Formula  Space group  Functional  Result
CsGa2H7  R-3  r2SCAN+rVV10  unit cell volume (hexagonal axes) 518.4 Å³; number of formula units Z 3
PbSnSeTe  P4/mmm  PBE  unit cell volume 127.4 Å³; number of atoms in the cell 4; volume per atom 31.84 Å³